1. AlVO4 in P42/mmc: r2SCAN conventional cell volume 253.0 Å³, number of atoms in the cell 24, volume per atom 10.54 Å³
2. carbon dioxide-III: HSE06+D3 unit-cell volume 182.1 Å³, number of formula units Z 4
3. trigonal C6 Si5 Ta1 in P3m1, no. 156: GFN1-xTB (tight binding) unit-cell volume 140.5 Å³, number of atoms in the cell 12
4. InGa5Al2P6Sb2 in Fmm2: r2SCAN volume of the conventional unit cell (64 atoms) 1465 Å³, volume per atom 22.89 Å³
5. L12 Ni3Fe in Pm-3m: PBEsol unit cell volume (Z = 1) 42.39 Å³, volume per atom 10.60 Å³
6. rhombohedral S3 Sb4 Sc8 in R-3m, no. 166: r2SCAN unit cell volume (hexagonal axes, Z = 3) 1018 Å³
7. Sc3CoIn3Ge2 in P-62m: r2SCAN unit-cell volume (Z = 1) 173.3 Å³, volume per atom 19.26 Å³
8. cubic Ga1 Mg1 Rh1 Zn1 in F-43m, no. 216: PET-OMAD-S (machine-learned potential) unit cell volume 231.2 Å³, number of atoms in the cell 16
9. YIrMg in Imma: PBE unit cell volume (Z = 4) 243.0 Å³
10. Ca3Ge3Mo2O12 in Ia-3d: r²SCAN+U cell volume (160 atoms) 1974 Å³
11. tetragonal ThNBr (thorium nitride bromide) in P4/nmm, no. 129: r²SCAN+rVV10 conventional cell volume (6 atoms) 127.1 Å³
12. trigonal F6 Ir1 Ni1 in P-31c, no. 163: r²SCAN+U unit cell volume 189.8 Å³, number of formula units Z 2
13. tetragonal Cd7 Ge1 Mg8 P32 Sn16 in P-4, no. 81: HSEsol unit cell volume 1579 Å³, number of atoms in the cell 64, volume per atom 24.67 Å³
14. rhombohedral Cu2 F3 O1 in R-3, no. 148: r2SCAN cell volume V (hexagonal axes) 384.5 Å³, number of atoms in the cell 36, volume per atom 10.68 Å³
15. rhombohedral Au2 Ni1 Sr1 in R3m, no. 160: PET-OMat-S (machine-learned potential) volume of the conventional unit cell (hexagonal axes) 274.6 Å³, number of atoms in the cell 12
16. orthorhombic P3 W1 Y1 in Cmcm, no. 63: SCAN+rVV10 unit cell volume (Z = 4) 552.6 Å³, volume per atom 27.63 Å³
17. triclinic C12H10N10Zn in P-1, no. 2: r²SCAN+rVV10 unit-cell volume (Z = 2) 676.5 Å³
18. alpha-titanium in P63/mmc, no. 194: EAM (force field) volume of the unit cell 35.34 Å³, number of atoms in the cell 2
19. SrAg4In in F-43m: PBEsol conventional cell volume 496.2 Å³, number of formula units Z 4, volume per atom 20.67 Å³
20. triclinic Ag2 Ca1 S4 W1 in P-1, no. 2: r2SCAN unit cell volume (64 atoms) 1330 Å³
21. ilmenite-type LiTaO3 in R-3: MACE-MPA-0 (machine-learned potential) unit cell volume (hexagonal axes, 30 atoms) 347.8 Å³
22. monoclinic K1 Na1 S4 Sb2 in C2, no. 5: r²SCAN+rVV10 cell volume 421.0 Å³, number of formula units Z 2, volume per atom 26.31 Å³
23. geikielite (MgTiO3) in R-3: MACE-MPA-0 (machine-learned potential) cell volume (hexagonal axes, 30 atoms) 319.1 Å³
24. tetragonal B2 Ca1 Te4 in I4/m, no. 87: MS2 volume of the unit cell 390.2 Å³, number of atoms in the cell 14